Simulation summary

| Formula | Space group | Functional | Result |
|---|---|---|---|
| MgZnTe2 | Cm | r²SCAN+rVV10 and r²SCAN | elastic constant (C11) 72.0 GPa; elastic constant (C12) 28.2 GPa; elastic constant (C13) 34.1 GPa; elastic constant (C22) 69.0 GPa; elastic constant (C23) 33.5 GPa; elastic constant (C33) 67.4 GPa |
| cubic Ti3SnO | Pm-3m, cubic | r²SCAN | bulk modulus 136 GPa |
| Sr2Mg2Al15 | R-3m | r²SCAN | interband ε2 (0.5 eV) 203; interband ε2 (0.75 eV) 99; interband ε2 (1 eV) 69; interband ε2 (1.25 eV) 51; interband ε2 (1.5 eV) 43; interband ε2 (2 eV) 29 |
| rhombohedral RbTe3O6F | R-3, rhombohedral | r²SCAN | field gradient Vzz (F) -5.65 ×10²¹ V/m²; field gradient's asymmetry (F) 0.00 |